NbVCo (space group Amm2, no. 38); DFT-r2SCAN; mean Bader basin volume (Nb): 15.6 Å³; mean Bader basin volume (V): 12.0 Å³; mean Bader basin volume (Co): 14.2 Å³
Hf4C2AsP (space group P-6m2, no. 187); DFT-r2SCAN; mean Bader basin volume (Hf): 12.4 Å³; mean Bader basin volume (C): 15.1 Å³; mean Bader basin volume (As): 22.9 Å³; mean Bader basin volume (P): 21.5 Å³
CrGa2Al8 (space group C2/m); DFT-r2SCAN; mean Bader basin volume (Cr): 15.3 Å³; mean Bader basin volume (Ga): 19.6 Å³; mean Bader basin volume (Al): 14.8 Å³
Ti4Pd4Au (space group I4/mmm, no. 139); DFT-r2SCAN; mean Bader basin volume (Ti): 11.8 Å³; mean Bader basin volume (Pd): 18.3 Å³; mean Bader basin volume (Au): 19.3 Å³